First-principles data

compound	symmetry	method	remark	Seebeck coefficient S of the undoped material at 600 K [uV/K]	Seebeck coefficient S of the undoped material at 900 K [uV/K]
LaBiO2Te	I4mm	r2SCAN + spin-orbit coupling	The undoped crystal's own electrons and holes change the coefficient by 10 μV/K or more up to 10¹⁸ per cm³ at 600 K and up to 10¹⁹ at 900 K, and the second set's often at heavier doping and lower temperature too. Those values hang on the gap, and on giving electrons and holes the same relaxation time. r2SCAN usually makes a gap too narrow. HSE06 gives these bands a gap of 1.01 eV	-195	-56